Computed values

MgHgBe3S5 in R3m by DFT (PBEsol) => unit cell volume (hexagonal axes, 30 atoms) 531.5 Å³